crystal, symmetry, functional, minimum optical phonon frequency ω_min at the Γ point (imaginary modes negative) [cm^-1]
In4LaY, F-43m, r²SCAN, 38.52